Calculated properties

DFT-r2SCAN run on Ca3 Ga3 Ge2 (space group Cmcm, No. 63) finished: mean Bader charge on calcium atoms = 1.38 e, mean Bader charge on gallium atoms = -0.58 e, mean Bader charge on germanium atoms = -1.20 e
DFT-r2SCAN run on Ba1 Mg11 (space group I41/amd, No. 141) finished: mean Bader charge on barium atoms = 1.13 e
DFT-r2SCAN run on Al1 Ca1 Mg1 Zn1 (space group F-43m, No. 216) finished: mean Bader charge on calcium atoms = 1.23 e, mean Bader charge on magnesium atoms = 1.47 e, mean Bader charge on zinc atoms = -1.13 e, mean Bader charge on aluminum atoms = -1.56 e
DFT-r2SCAN run on Mg14HfZn (space group Amm2) finished: mean Bader charge on hafnium atoms = -4.87 e, mean Bader charge on zinc atoms = -2.10 e
DFT-r2SCAN run on In1 Mg6 Pd2 (space group Immm, No. 71) finished: mean Bader charge on magnesium atoms = 1.41 e, mean Bader charge on palladium atoms = -2.98 e, mean Bader charge on indium atoms = -2.47 e
r²SCAN+U+rVV10 run on Cl9 Cs1 W3 (space group P-3, No. 147) finished: mean Bader charge on cesium atoms = 0.89 e, mean Bader charge on tungsten atoms = 1.47 e, mean Bader charge on chlorine atoms = -0.59 e
DFT-r2SCAN run on Ag1 O3 Sr2 (space group Immm, No. 71) finished: mean Bader charge on silver atoms = 0.75 e, mean Bader charge on strontium atoms = 1.57 e, mean Bader charge on oxygen atoms = -1.30 e
DFT-r2SCAN run on Y3Zr2Zn3 (space group Immm) finished: mean Bader charge on yttrium atoms = 1.42 e, mean Bader charge on zirconium atoms = 0.04 e, mean Bader charge on zinc atoms = -1.45 e
DFT-r2SCAN run on Ce1 Cu4 Hg1 (space group F-43m, No. 216) finished: mean Bader charge on cerium atoms = 1.45 e, mean Bader charge on copper atoms = -0.21 e, mean Bader charge on mercury atoms = -0.59 e
DFT-r2SCAN run on Al3 La2 Si1 Zn4 (space group P-4m2, No. 115) finished: mean Bader charge on lanthanum atoms = 1.41 e, mean Bader charge on zinc atoms = -1.03 e, mean Bader charge on aluminum atoms = 0.68 e, mean Bader charge on silicon atoms = -0.73 e
r²SCAN+U run on Cd1 Cr4 Cu1 O8 (space group I-4m2, No. 119) finished: mean Bader charge on copper atoms = 1.16 e, mean Bader charge on cadmium atoms = 1.31 e, mean Bader charge on chromium atoms = 1.86 e, mean Bader charge on oxygen atoms = -1.24 e
r²SCAN+rVV10 run on Tl2HgHfCl6 (space group R3) finished: mean Bader charge on thallium atoms = 0.77 e, mean Bader charge on mercury atoms = 0.05 e, mean Bader charge on hafnium atoms = 2.49 e, mean Bader charge on chlorine atoms = -0.68 e
r²SCAN+rVV10 run on antifluorite potassium sulfide finished: mean Bader charge on potassium atoms = 0.78 e, mean Bader charge on sulfur atoms = -1.55 e
DFT-r2SCAN run on hexagonal dimanganese phosphide finished: mean Bader charge on manganese atoms = 0.62 e, mean Bader charge on phosphorus atoms = -1.25 e
r²SCAN+rVV10 run on K3La2YSe6 (space group C2/m) finished: mean Bader charge on potassium atoms = 0.80 e, mean Bader charge on lanthanum atoms = 1.85 e, mean Bader charge on yttrium atoms = 1.98 e, mean Bader charge on selenium atoms = -1.35 e
r²SCAN+U run on Co1 Mn1 O6 Sm2 (space group P21/c, No. 14) finished: mean Bader charge on samarium atoms = 2.21 e, mean Bader charge on cobalt atoms = 1.41 e, mean Bader charge on manganese atoms = 1.97 e, mean Bader charge on oxygen atoms = -1.30 e